Calculated properties

Hf2MnRu (space group Fm-3m, cubic); r2SCAN + SOC; spin part of the magnetisation 0.20 T
LaYSe3 (space group Pnma, orthorhombic), at 600 K; r2SCAN+rVV10; phonon thermal conductivity in the a direction inside one 100 nm grain 1.0 W m⁻¹ K⁻¹; single-grain lattice thermal conductivity κ_l (b axis, 100 nm grain) 1.5 W m⁻¹ K⁻¹; single-grain lattice thermal conductivity κ_l (c axis, 100 nm grain) 0.80 W m⁻¹ K⁻¹
Cr4PtPd2Ni3 (space group P4mm, tetragonal); MACE-MPA-0 (machine-learned potential) (remark: not the ground state); ΔH_f 0.09 eV atom⁻¹
BiF5 (space group C2/c); r2SCAN+rVV10; elastic shear modulus 14.3 GPa; tensile modulus 35.5 GPa; Poisson's ratio 0.24; density 5.92 g/cm³; K 20.2 GPa; universal anisotropy 1.7; vs experiment: BiF5 (tetragonal, I4/m): density 5.4 g/cm³
MoAu2 (space group Immm, orthorhombic); DFT (PBEsol) (remark: without LO-TO splitting); ω_max(Γ) 169 cm-1
Co2TiSi2 (space group I4/mmm, tetragonal); HISS+SOC; average volume per atom 12.2 Å3/atom
LiUBr6 (space group C2, monoclinic); r2SCAN+rVV10; U spin moment magnitude (with SOC) 1.09 μB
MgYAlSn2 (space group P3m1, trigonal); WC; D(E) averaged from about 0.2 eV below to about 0.2 eV above E_F 0.198 states/eV per atom